Computed values

When CaGe in No. 63 is calculated with PBEsol, the electron-phonon coupling constant λ is 0.296 and the electrons' mean free path at 300 K is 8.305 nm.
We ran r2SCAN on rock-salt LaTe in No. 225 (at a pressure of 3 GPa) (remark: doubtful) and found that its electron-phonon coupling constant λ is 0.467.